DFT results

GGA-PBEsol gives delta′-LiAl₃ [No. 221] a density of 2.278 g/cm3, a mean nearest-neighbour distance of 2.829 Å, a lattice parameter a of 4.002 Å and a ⟨d_NN⟩ (Li site, 12-fold coordination) of 2.829 Å. Experimentally, it has a = 4.01 Å (δ' (L1_2), precipitate in Al-Li alloys).